At the DFT (LDA) level, AgAsSe2 (P4/mmm) shows a unit cell volume of 79.41 Å³ and a number of atoms in the cell of 4.

At the DFT-PBE level, LaYS2 (P4/mmm) shows a unit cell volume (Z = 1) of 93.68 Å³.

At the DFT-r2SCAN level, cubic Sn4Ni4Ca3 (#217) shows a unit cell volume of 459.8 Å³ and a number of formula units Z of 2.

At the DFT-PBEsol level, rhombohedral InNa2SbBr6 (#146) shows a volume of the conventional unit cell (hexagonal axes, 30 atoms) of 982.4 Å³ and a volume per atom of 32.75 Å³.

At the HISS level, tetragonal ZnCaBaN2 (#107) shows a unit cell volume of 196.6 Å³ and a number of formula units Z of 2.

According to DFT (LDA), hexagonal PtSrAs (#194) has a unit cell volume (Z = 2) of 135.8 Å³ and a volume per atom of 22.63 Å³.

At the DFT-r2SCAN level, orthorhombic IrTaB4 (#51) shows a unit cell volume of 115.1 Å³ and a number of atoms in the cell of 12.

According to DFT-PBEsol, hexagonal NiBaO3 (#186) has a cell volume V (Z = 2) of 130.4 Å³.